At the r²SCAN level, BaInPd in C2/m shows a Drude plasma frequency of 3.39 eV, an rms Fermi velocity ⟨v_F²⟩^(1/2) of 4.83 ×10⁵ m/s, a ρλ of 22.5 ×10⁻¹⁶ Ω m², a minimum plasma frequency of 1.94 eV, a max. plasma freq. of 4.62 eV and a ρλ along the most favorable axis of 13.1 ×10⁻¹⁶ Ω m².